[DFT-r2SCAN] Ti2MnPt [P4/mmm, #123]: electric field gradient Vzz at Ti = 0.76 ×10²¹ V/m², Ti-site field-gradient asymmetry parameter = 0.00, Ti NQCC (absolute value) = 4.56 MHz, max. NQR freq. (Ti) = 0.977 MHz, electric field gradient Vzz at Mn = 1.50 ×10²¹ V/m², Mn-site field-gradient asymmetry parameter = 0.00
[r2SCAN+D3(BJ)] C10H4N2S2 [P-1], at 4 GPa: frequency of the lowest Γ-point optical mode (negative values denote imaginary frequencies) = 73.30 cm⁻¹
[r2SCAN+SOC] Ba2InO3Br [P4/nmm, #129], conduction-band electrons: maximum power factor divided by relaxation time at 600 K with a Seebeck coefficient magnitude of at least 100 μV/K = 8.0 ×10¹⁰ W/(m K² s)
[DFT-PBEsol] Mg5CdTe6 [Pm, #6]: formation energy per atom = -0.75 eV per atom
[DFT-r2SCAN] La2YMgC [P4/mmm, #123]: modulus of rigidity = 34.6 GPa, Young's modulus of elasticity = 85.7 GPa, Poisson's ratio σ = 0.24, density ρ = 4.73 g/cm³, B = 53.8 GPa, AU = 0.08
[r2SCAN+rVV10] Fm-3m HgF2(111) on Fm-3m RbCl(100): work per unit area to separate the interface into two free surfaces = 0.44 J m⁻², closest atomic contact across the interface = 2.70 Å, interface dipole potential step ΔV = 1.46 eV
[DFT-r2SCAN] V2Ni5Pd5 [Pmmm, #47]: V/N = 12.7 Å^3/atom
[DFT-HSE06] NiB2O4 [I-42d]: calculated E_gap = 3.09 eV
[DFT-r2SCAN] Hf2PdPtSn2 [Pm, #6]: bulk elastic modulus = 143 GPa
[r2SCAN+rVV10] AgBiSe2 [Fdd2]: centroid of the occupied Se 4p PDOS (E_VBM = 0) = -2.96 eV
[DFT-r2SCAN] ScAgSn [P-62m, #189], (11-22) surface plane: surface energy = 1.20 J m⁻²
[DFT-r2SCAN] scandium pyrogermanate [P21/m, #11]: bulk elastic modulus = 111 GPa